Simulation summary

- RbNa2BO3 (space group No. 59), praseodymium dopant on a sodium site, defect formation energy minimized over growth conditions: r²SCAN with HSE06 band edges (remark: further charges may be stable) formation energy with Fermi level in mid gap 1.25 eV
- Na3SbO3 (space group No. 217), native sodium interstitial, defect formation energy minimized over growth conditions: r²SCAN with HSE06 band edges formation energy with Fermi level in mid gap 1.33 eV
- Hf2(CN2)N2 (space group No. 164), lithium interstitial, equilibrated with the crystal's decomposition phases: r²SCAN with HSE06 band edges (remark: further charges may be stable) formation energy with Fermi level in mid gap 1.56 eV
- 1T-TiS2 (space group P-3m1), Ga on Ti's site, in the growth that favours it most: r²SCAN+rVV10 with HSE06 band edges (remark: further charges may be stable) formation energy with Fermi level in mid gap 1.10 eV
- CuMg2GaS4 (space group No. 121), magnesium monovacancy, defect formation energy minimized over growth conditions: r²SCAN with HSE06 band edges (remark: further charges may be stable) formation energy with Fermi level in mid gap 0.94 eV
- shandite-type Co3InSnS2, arsenic dopant on a sulfur site, defect formation energy minimized over growth conditions: r²SCAN with HSE06 band edges formation energy with Fermi level in mid gap 0.53 eV
- wurtzite zinc selenide, zinc monovacancy, defect formation energy minimized over growth conditions: r²SCAN with HSE06 band edges (remark: further charges may be stable) formation energy with Fermi level in mid gap 0.92 eV
- BaCaGa4O8 (space group No. 44), gallium on the calcium site, defect formation energy minimized over growth conditions: r²SCAN with HSE06 band edges formation energy with Fermi level in mid gap 1.04 eV
- zirconia (space group No. 137), molybdenum dopant on a zirconium site, defect formation energy minimized over growth conditions: r²SCAN with HSE06 band edges formation energy with Fermi level in mid gap 0.58 eV
- chalcopyrite magnesium silicon arsenide, hydrogen interstitial, defect formation energy minimized over growth conditions: r²SCAN with HSE06 band edges formation energy with Fermi level in mid gap 1.69 eV
- Ba3Hf2O7 (space group No. 139), nitrogen dopant on an oxygen site, at (0, 0.5, 0.1), Wyckoff 8g, synthesis conditions most conducive to this defect: r²SCAN with HSE06 band edges (remark: further charges may be stable) formation energy with Fermi level in mid gap 1.19 eV
- trigonal magnesium bismuthide, cobalt dopant on a magnesium site, 2d site at (1/3, 2/3, 0.37), at the chemical potential limit minimizing the defect formation energy: r²SCAN+rVV10 with HSE06 band edges formation energy with Fermi level in mid gap 1.36 eV
- Sc2WO6 (space group No. 136), hydrogen interstitial, defect formation energy minimized over growth conditions: r²SCAN with HSE06 band edges (remark: further charges may be stable) formation energy with Fermi level in mid gap -0.15 eV
- CuGa2AsTe2 (space group No. 119), vanadium dopant on a copper site, defect formation energy minimized over growth conditions: r²SCAN+rVV10 with HSE06 band edges (remark: further charges may be stable) formation energy with Fermi level in mid gap 1.48 eV
- C28H20Br2HgN8O2 (space group No. 2), chlorine dopant on an oxygen site, equilibrated with the crystal's decomposition phases: r²SCAN+rVV10 with HSE06 band edges (remark: further charges may be stable) formation energy with Fermi level in mid gap 2.33 eV
- indium arsenide, cadmium dopant on an indium site, defect formation energy minimized over growth conditions: r²SCAN+rVV10 with HSE06 band edges formation energy with Fermi level in mid gap 0.53 eV
- marrite (AgPbAsS3), germanium dopant on an arsenic site, defect formation energy minimized over growth conditions: r²SCAN with HSE06 band edges (remark: further charges may be stable) formation energy with Fermi level in mid gap 0.75 eV
- CaInF5 (space group No. 15), samarium dopant on a calcium site, defect formation energy minimized over growth conditions: r²SCAN with HSE06 band edges formation energy with Fermi level in mid gap -1.19 eV
- ScInTe3 (space group No. 36), indium on the scandium site, defect formation energy minimized over growth conditions: r²SCAN+rVV10 with HSE06 band edges formation energy with Fermi level in mid gap 0.13 eV
- Cu2MgSiS4 (space group No. 31), fluorine dopant on a sulfur site, 2a site (0, 0.36, 0.89), most favorable growth conditions for the defect: r²SCAN with HSE06 band edges formation energy with Fermi level in mid gap 2.35 eV
- NaAgZnF4 (space group Imma), interstitial F, in the growth that favours it most: r²SCAN with HSE06 band edges (remark: Its formation energy is below zero at every Fermi level, so either the crystal takes up this defect in bulk, or a competing phase that would limit it isn't listed) formation energy with Fermi level in mid gap -0.40 eV
- lithium metagermanate (space group No. 36), germanium on the lithium site, defect formation energy minimized over growth conditions: r²SCAN with HSE06 band edges (remark: further charges may be stable) formation energy with Fermi level in mid gap 1.32 eV
- BeCdSi2P4 (space group No. 82), arsenic dopant on a silicon site, 2d site at (0, 0.5, 0.75), at the chemical potential limit giving the lowest defect formation energy: r²SCAN with HSE06 band edges formation energy with Fermi level in mid gap 1.02 eV
- α-germanium telluride, tin dopant on a tellurium site, defect formation energy minimized over growth conditions: r²SCAN+rVV10 with HSE06 band edges formation energy with Fermi level in mid gap 1.18 eV